Computed values

Task: estimate the r2SCAN+U, at the ground state's structure result for Ca2Al2O5 (Ima2).
Answer: estimated depth of Ce³⁺'s 5d level below the conduction band 0.21 eV